{"formula": "Cr2CoGe", "sg": "P4/mmm", "xc": "rVV10", "unit-cell volume [Å³]": 48.07, "number of formula units Z": 1}
{"formula": "ZrGe₃O₈", "sg": "P2", "xc": "DFT-PBEsol", "unit cell volume [Å³]": 119.4, "number of atoms in the cell": 12}